First-principles data

Formula & Space group & Case & Functional & Result \\
\hline
BaLu2O4 & Cmcm & at T = 300 K & DFT-r2SCAN & median heat-carrier MFP 27 nm; thermal-conductivity-weighted median phonon group velocity 2.4 km/s; κ-weighted median phonon relaxation time 10 ps \\
Sb2Si3O9 & P63/m & at T = 300 K & r²SCAN+rVV10 & median heat-carrier MFP 40 nm; thermal-conductivity-weighted median phonon group velocity 2.7 km/s; κ-weighted median phonon relaxation time 11 ps \\
Zn3MnSe4 & P-43m & at 600 K & DFT-r2SCAN & median heat-carrier MFP 54 nm; thermal-conductivity-weighted median phonon group velocity 1.9 km/s; κ-weighted median phonon relaxation time 27 ps \\
MgNiMn3O8 & R-3m & at T = 600 K & r²SCAN+U & median heat-carrier MFP 24 nm; thermal-conductivity-weighted median phonon group velocity 4.2 km/s; κ-weighted median phonon relaxation time 4.8 ps \\
SrSeO4 & Cmcm & at T = 300 K & DFT-r2SCAN & median heat-carrier MFP 19 nm; thermal-conductivity-weighted median phonon group velocity 2.9 km/s \\
CrV(PO4)2F2 & P-1 & at T = 300 K & r²SCAN+U & median heat-carrier MFP 30 nm; thermal-conductivity-weighted median phonon group velocity 3.7 km/s; κ-weighted median phonon relaxation time 7.8 ps \\
MgTi2O5 & Cmcm & at T = 600 K & DFT-r2SCAN & median heat-carrier MFP 2.2 nm; thermal-conductivity-weighted median phonon group velocity 3.3 km/s; κ-weighted median phonon relaxation time 0.62 ps \\
BaEr2Se4 & Pnma & at 300 K & r²SCAN+rVV10 & median heat-carrier MFP 30 nm; thermal-conductivity-weighted median phonon group velocity 1.9 km/s; κ-weighted median phonon relaxation time 15 ps \\
BaAl2Se4 & Cccm & at 300 K & r²SCAN+rVV10 & median heat-carrier MFP 20 nm; thermal-conductivity-weighted median phonon group velocity 1.8 km/s; κ-weighted median phonon relaxation time 12 ps \\
LiGaS2 & Pna21 & at T = 600 K & DFT-r2SCAN & median heat-carrier MFP 44 nm; thermal-conductivity-weighted median phonon group velocity 2.5 km/s; κ-weighted median phonon relaxation time 16 ps \\
Sr3CuPtO6 & C2/c & at T = 300 K & DFT-r2SCAN & median heat-carrier MFP 30 nm; thermal-conductivity-weighted median phonon group velocity 2.7 km/s; κ-weighted median phonon relaxation time 10 ps \\
ZnGeN2 & I-42d & at 300 K & DFT-r2SCAN & median heat-carrier MFP 310 nm; thermal-conductivity-weighted median phonon group velocity 4.1 km/s; κ-weighted median phonon relaxation time 74 ps \\